Formula, Symmetry, Case, lab value, Theory, Calculated Eg^dir [eV]
O5TaV, Pm, -, -, GW (G0W0@PBE), 2.846
villiaumite (FNa), -, "under uniaxial strain of +2% in the [110] direction, other dimensions fixed", unstrained FNa (Fm-3m): band gap = 11.5 eV, r2SCAN, 6.835
zincblende CdSe, -, -, "band gap = 1.7 eV (zincblende, 300 K)", GW (G0W0@PBEsol), 1.208
LiNO3, R-3c, -, -, HSE06@PBE, 5.585
pre-perovskite PbTiO3, I4/m, -, -, r2SCAN, 2.555
GeHfN2, R3m, -, -, HSE06, 2.194
HfO5W, Pm, -, -, PBEsol, 0.848
GaSe, -, "sheet, two layers, parallel, Se over Ga", -, rev-vdW-DF2, 1.413
AlBPSb, P3m1, +1.6% uniaxial strain along [0001], -, r2SCAN, 1.463
B2NP, P3m1, "+1.5% biaxial strain in (0001), no Poisson relaxation", -, PBE0, 2.618
Al4P3As, R3m, "(11-20) surface, 5.9 Å film", -, PBE+D3(BJ), 0.375
SeZn, -, "+2.25% biaxial strain in (001), no Poisson relaxation", unstrained SeZn (F-43m): band gap = 2.8 eV (bulk), PBE0@PBE, 2.853
In3SSe2, Cm, -, -, PBE+D3, 0.567
ilmenite MgO3Sn, -, P = 3 GPa, -, HSE06@PBE, 4.696
pyrite FeS2, -, P = 10 GPa, -, HSE06, 1.778
AlBN2, P-4m2, +1.5% shear strain between [001] and [100], -, HSE06@PBE, 4.513